First-principles data

Within HSE, Li2 O9 S2 V1 in I4cm is found to have a computed band-gap energy of 4.7 eV.
C10H11NO8Zn in P21 was studied in r²SCAN+rVV10, where its elastic constant C11 equals 51.9 GPa, its elastic constant C12 equals 23.4 GPa, its elastic constant C13 equals 35.1 GPa, its elastic constant C22 equals 40.9 GPa, its elastic constant C23 equals 21.7 GPa and its elastic constant C33 equals 66.1 GPa.
Mg substituting for Cu (Mg(Cu)) in Cu2 Hg1 S3 Si1 Te1 in Cm was studied in HSE, where its (0/+) defect level above the top of the valence band equals 1.20 eV and its donor ionization energy (0/+) equals 0.01 eV.
Mg2WBe3C4 in P-3m1 was studied in HSE, where its magnetic moment equals 0.0 Bohr magnetons per atom.
Cl5 Cs3 Cu2 in Pnma was studied in r²SCAN+rVV10 shifted to the HSE06 gap, where its n_a(589 nm) equals 1.71, its RI at 589 nm (along b) equals 1.73 and its index of refraction along c at a wavelength of 589 nm equals 1.74.
Within r²SCAN, Hf3 Sc1 Zn8 in P3m1 is found to have a Sc spin moment magnitude (with SOC) of 0.49 Bohr magnetons, a Hf spin moment magnitude (with SOC) of 0.57 Bohr magnetons and a net spin moment with SOC of 3.73 μB per formula unit.
Within HSE, Sn on Si's site next to interstitial O in diamond cubic Si in Fd-3m is found to have a total magnetization for charge state q = 0 of 0 Bohr magnetons.
Within GGA-PBEsol, As1 Bi1 Ca1 O6 in P312 is found to have a formation energy of -1.6 eV/atom.
Within r²SCAN+SOC, holes in Ag2 La2 O2 Se1 Te1 in P4mm is found to have a 300 K Seebeck coefficient when doped to 1e+18 carriers per cubic centimeter of 429 uV/K, a 300 K Seebeck coefficient when doped to 1e+19 carriers per cubic centimeter of 240 uV/K, a 300 K Seebeck coefficient when doped to 1e+20 carriers per cubic centimeter of 102 uV/K and a 300 K Seebeck coefficient when doped to 1e+21 carriers per cubic centimeter of 46 uV/K.
Al3 Fe4 in I4/mmm (uniaxially strained by +3% along [001]) was studied in MEAM (force field), where its lowest q = 0 optical phonon frequency ν_opt (minus sign if imaginary) equals 98.51 cm^-1.
Ba2Fe7O18 in P-1 was studied in r²SCAN+U, where its compression modulus equals 123 GPa.
Within r²SCAN+rVV10, C₅H₉N₃O₂ in P2₁/c is found to have an n-type DOS effective mass of 3.5 m_0, a conduction band effective density of states N_c at room temperature of 1.6e+20 cm⁻³, an energy separation to the next conduction band of 0.00 eV, an effective mass of a hole (m*_h) of 44 m_0, a density-of-states mass m_d* for holes of 26 m_0 and a valence-band effective DOS at room temperature of 3.3e+21 cm⁻³.
Within r²SCAN and r²SCAN+rVV10, CaIn2P2 in R-3m is found to have an ω_LO,max of 334 cm^-1.
Ge1 Mn2 Na2 O5 in Pnma was studied in r²SCAN, where its shear modulus μ equals 20 GPa and its elastic modulus equals 54 GPa.
anti-PbO-type cobalt(II) sulfide (double counting: fixed, bands: r2scan, kelvin: 600) was studied in r²SCAN+DMFT at 600 K with a fixed double counting, where its share of the density of states projected onto magnetic ions at the poorer gap edge in dynamical mean-field theory (0 if there is no gap or a wide band sets it) equals 0.00 %.
Within r²SCAN, Al5 Cu6 La1 in Fddd is found to have an unscreened Drude ħω_p of 3.58 eV, a minimum principal-axis bare plasma energy ħω_p,min of 3.23 eV, a lowest plasmon energy of 14.82 eV, a −ε_1/ε_2 at 633 nm of 0.11, an absorptance averaged over the solar spectrum in the opaque limit of 38 % and a luminous transmittance of a 10 nm thick film of 16 %.
Within N12, the Cu1 Ge1 Sr1(112̄0) surface in P6₃/mmc (8.3-Å-thick slab) is found to have a work function Φ of 3.1 eV.
Within r²SCAN, Fr1 H2 Pt1 in Cmcm is found to have a ρ_calc of 7.495 g/cc, an average nearest-neighbor distance ⟨d_NN⟩ of 2.088 Å, a cell parameter a of 5.896 Å, a cell length b of 11.76 Å, a c of 5.369 Å and an average nearest-neighbor distance around Pt (CN = 4) of 1.773 Å.
A missing Al atom (v(Al)) in grossular (Ca₃Al₂Si₃O₁₂) (at the chemical potential limit most favorable to the defect) was studied in r²SCAN with HSE06 band edges (remark: further charges may be stable), where its energy of formation for net charge -2 with the electron chemical potential at the VBM equals 10.75 eV and its energy of formation for net charge -3 with the electron chemical potential at the VBM equals 13.77 eV.
Au1 Ba6 Rh1 Sr2 in Fm3̄m was studied in r²SCAN (remark: metallic, and in good metals electrons carry most of the heat), where its K/G equals 1.80, its longitudinal sound velocity v_L equals 2.61 km/s, its shear sound velocity equals 1.48 km/s, its Debye sound velocity v_D equals 1.64 km/s, its Debye temp. equals 131 K and its minimum lattice thermal conductivity equals 0.22 W/(m·K).
Within r²SCAN with HSE06 band edges, interstitial H in LaAsO4 in I41/a is found to have a zero-phonon line energy E_ZPL for capture of a hole by the defect with charge -1 of 3.86 eV, a Franck-Condon shift d_FC for capture of a hole by a center of charge -1 of 1.43 eV, an average vibrational quantum for hole capture by a center of charge -1 of 60 meV, a lower bound to the Huang-Rhys S factor for hole capture at a centre in charge state -1 of 24.1, a classical nonradiative hole-trapping barrier (defect charge -1 before capture) of 1.03 eV and a peak photon energy emitted if hole capture by the -1 charge state is radiative of 2.43 eV.
Al1 F7 Tl4 in C2/m was studied in r²SCAN+rVV10, where its average QTAIM atomic volume of Tl equals 29.1 Å³, its average QTAIM atomic volume of Al equals 3.0 Å³ and its average QTAIM atomic volume of F equals 14.0 Å³.
Within r²SCAN, Mg1 N6 Sc2 Ta3 in C2/m is found to have a V_zz(Mg) of -0.59 ×10²¹ V/m², a η_Q(Mg) of 0.03, an absolute value of the nuclear quadrupole coupling constant of magnesium of 2.83 MHz, a maximum magnesium nuclear quadrupole resonance (NQR) frequency of 0.849 MHz, a V_zz(Sc) of 0.54 ×10²¹ V/m² and a η_Q(Sc) of 0.33.
radium fluoride (RaF₂) in Fm3̄m was studied in r²SCAN, where its compression modulus equals 56 GPa.